First-principles data

When Cr6AgSe8 (R-3, #148) (keeping the Mo6AgSe8 lattice) is calculated with PBEsol+DMFT, the coefficient of the T-linear term in the electronic heat capacity is 32.23 mJ/(mol K²).
We ran PBEsol+DMFT on CoCu3Sn4 (P4/mmm, #123) and found that its coefficient of the T-linear term in the electronic heat capacity is 12.960 mJ/(mol K²).
When CaIrRh (Imma) is calculated with PBEsol+DMFT, the coefficient of the T-linear term in the electronic heat capacity is 6.912 mJ/(mol K²).
We ran PBEsol+DMFT on Mn3Fe5 (R-3m, #166) (remark: not the ground state) and found that its coefficient of the T-linear term in the electronic heat capacity is 54.792 mJ/(mol K²).
When LaCoSn6 (P4/mmm, #123) (under 1.5 GPa pressure) is calculated with PBEsol+DMFT, the coefficient of the T-linear term in the electronic heat capacity is 19.056 mJ/(mol K²).
When NbSn2 (I4/mcm, #140) is calculated with PBEsol+DMFT, the coefficient of the T-linear term in the electronic heat capacity is 5.160 mJ/(mol K²).
When CrIr3 (Pm-3m, #221) is calculated with PBEsol+DMFT, the coefficient of the T-linear term in the electronic heat capacity is 17.860 mJ/(mol K²).
We ran PBEsol+DMFT on Ni3In2Sb (P6/mmm, #191) and found that its coefficient of the T-linear term in the electronic heat capacity is 10.104 mJ/(mol K²).